First-principles data

crystal & symmetry & method & remark & result & expt. \\
\hline
Ba$_2$ZrSnO$_6$ & Fm$\bar{3}$m & r²SCAN & - & energy above hull 0.0 meV/atom; cohesive energy 6.06 eV/atom; density 6.67 g/cm³; formation energy with spin-orbit coupling -3.052 eV/atom & - \\
Sr4PS2Cl & I4/mmm & r2SCAN+rVV10 & - & energy above hull 9 meV/atom; cohesive energy 4.58 eV/atom; density 3.56 g/cm³ & - \\
BaAuPuS$_3$ & Cmcm & r²SCAN & - & energy above hull 40 meV/atom; cohesive energy 4.67 eV/atom; density 7.48 g/cm³; formation energy with spin-orbit coupling -1.727 eV/atom & - \\
Rb$_3$CuHg$_2$F$_9$ & C2/m & r2SCAN+U & - & energy above hull 7 meV/atom; density 5.86 g/cm³; formation energy with spin-orbit coupling -2.245 eV/atom & - \\
RbCoTiSe$_3$ & P2$_1$/m & r²SCAN & - & energy above hull 2 meV/atom; cohesive energy 4.07 eV/atom; density 4.83 g/cm³ & - \\
C11H10N4O3 & P-1 & r2SCAN+rVV10 & - & energy above hull 219 meV/atom; cohesive energy 5.09 eV/atom; density 1.58 g/cm³ & - \\
K$_4$ReN$_3$ & C2/c & r²SCAN & - & energy above hull 22 meV/atom; cohesive energy 3.55 eV/atom; density 3.53 g/cm³; formation energy with spin-orbit coupling -0.382 eV/atom & - \\
α-K$_2$AgF$_4$ & - & r²SCAN & - & energy above hull 20 meV/atom; cohesive energy 3.44 eV/atom; density 3.54 g/cm³ & - \\
C$_{19}$H$_{13}$BrO$_2$ & P2$_1$ & r2SCAN+rVV10 & - & energy above hull 194 meV/atom; cohesive energy 5.35 eV/atom; density 1.66 g/cm³ & - \\
AgCuCrF$_6$ & C2/c & r2SCAN+U & - & energy above hull 34 meV/atom; density 4.56 g/cm³ & - \\
KMgAsSe$_3$ & P2$_1$/m & r2SCAN+rVV10 & - & energy above hull 66 meV/atom; cohesive energy 3.22 eV/atom; density 3.77 g/cm³ & - \\
Tl$_4$TeCl$_2$ & I$\bar{4}$2d & r2SCAN+rVV10 & - & energy above hull 26 meV/atom; cohesive energy 2.89 eV/atom; density 7.63 g/cm³; formation energy with spin-orbit coupling -0.738 eV/atom & - \\
Mg$_3$Si$_6$As$_8$ & P4$_3$32 & r²SCAN & - & energy above hull 0.0 meV/atom; cohesive energy 3.63 eV/atom; density 3.53 g/cm³ & - \\
BaInNpO$_6$ & P$\bar{3}$1c & r²SCAN & - & energy above hull 156 meV/atom; cohesive energy 5.42 eV/atom; density 6.29 g/cm³; formation energy with spin-orbit coupling -2.596 eV/atom & - \\
AgAlSi$_2$O$_6$ & C2/c & r²SCAN & - & energy above hull 45 meV/atom; cohesive energy 5.92 eV/atom; density 3.65 g/cm³ & - \\
Cl$_6$IrLi$_2$Na & R3 & r²SCAN & - & energy above hull 36 meV/atom; cohesive energy 3.42 eV/atom; density 3.57 g/cm³; formation energy with spin-orbit coupling -1.508 eV/atom & - \\
ErScO$_2$Te & P2$_1$/m & r²SCAN & 4f levels left out & energy above hull 0.0 meV/atom; density 6.73 g/cm³; formation energy with spin-orbit coupling -3.181 eV/atom & - \\
MgHg3Se4 & I-42m & r2SCAN+rVV10 & - & energy above hull 36 meV/atom; cohesive energy 2.38 eV/atom; density 6.93 g/cm³; formation energy with spin-orbit coupling -0.531 eV/atom & - \\
orthorhombic NaNH$_2$ & - & r²SCAN & - & energy above hull 0.0 meV/atom; cohesive energy 3.05 eV/atom; density 1.44 g/cm³ & density 1.39 g/cm³ (orthorhombic) \\
SrBeGeO$_4$ & I$\bar{4}$ & r²SCAN & - & energy above hull 18 meV/atom; cohesive energy 5.62 eV/atom; density 4.18 g/cm³ & - \\
KZnScCl$_6$ & P$\bar{3}$1c & r2SCAN+rVV10 & - & energy above hull 15 meV/atom; cohesive energy 3.74 eV/atom; density 2.51 g/cm³ & - \\
Tl$_2$YInBr$_6$ & R3 & r2SCAN+rVV10 & - & energy above hull 63 meV/atom; cohesive energy 3.41 eV/atom; density 5.12 g/cm³; formation energy with spin-orbit coupling -1.315 eV/atom & - \\
RbK2As & Fm-3m & r2SCAN+rVV10 & - & energy above hull 0.0 meV/atom; cohesive energy 1.89 eV/atom; density 3.02 g/cm³ & - \\
TlBSe$_4$ & C2/c & r2SCAN+rVV10 & - & energy above hull 18 meV/atom; cohesive energy 3.47 eV/atom; density 5.63 g/cm³; formation energy with spin-orbit coupling -0.205 eV/atom & - \\